When Mo substituting for W (Mo_{W}) in WS2 in P-6m2 (2h (1/3, 2/3, z) site with z = 0.32, growth conditions minimizing the defect formation energy) is calculated with r²SCAN+rVV10 with HSE06 band edges (remark: further charges may be stable), the E_f(q = 0, E_F = E_VBM) is -0.01 eV.